Computed values

Task: estimate the r2SCAN meta-GGA result for cubic Th3P4-type trititanium tetranitride.
Answer: volume of the conventional unit cell (28 atoms) 255.6 Å³

Task: estimate the DFT (PBEsol) result for hexagonal Ti4O2PSe in P-6m2.
Answer: conventional cell volume (8 atoms) 99.45 Å³ and volume per atom 12.43 Å³